Simulation summary

r²SCAN+rVV10 run on C10H16Cl3N5Os in C2/c, 189Os nuclear gamma resonance (NGR) spectrum finished: isomer shift δ at the Os site referred to the iridium-189 source = -0.70 mm/s